DFT results

AM05 run on tetragonal CuNiP4U2 [P-4m2], superlattice with a 1 + 1 repeat finished: N(E) within ~0.4 eV of EF = 1.335 states/eV per atom, spin polarization near the Fermi level = 61.32 %, maximum site-projected spin moment = 1.464 Bohr magnetons
r²SCAN+SOC run on tetragonal Pd3Se4 [I4_1/amd], point defect Te_Se, on 1 of 16 sublattice sites finished: N(E) within ~0.4 eV of EF = 0.498 states/eV per atom
r2SCAN meta-GGA run on V2TiReS8 [Pmm2] finished: N(E) within ~0.4 eV of EF = 0.198 states/eV per atom, spin polarization near the Fermi level = 51.47 %, maximum site-projected spin moment = 0.904 Bohr magnetons
DFT (PBEsol) run on RuCo3Si8 [Fmmm] finished: N(E) within ~0.4 eV of EF = 0.440 states/eV per atom